Simulation summary

Crystal & Theory & Gibbs energy of GB segregation [eV] & GB segregation energy at the energetically preferred site [eV] & Excess volume per solute atom [Å3] \\
\hline
La in the Cu matrix (T = 900 K) & r²SCAN & -1.85 & -2.42 & 22.4 \\
Mg in the Al matrix (T = 900 K) & r²SCAN & -0.318 & -0.421 & 5.55 \\
Ag in the Ni matrix (T = 400 K) & r²SCAN & -0.641 & -0.917 & 6.73 \\
Zn in the Ta matrix (T = 800 K) & r²SCAN & -0.915 & -0.935 & -3.460 \\
Cu in the Pd matrix (T = 750 K) & r²SCAN & -0.080 & -0.160 & -3.011 \\